Computed values

We ran r2SCAN+D3(BJ) on Hf3ZrSe8 (C2/m) and found that its unit cell volume is 604.6 Å³ and its number of atoms in the cell is 24.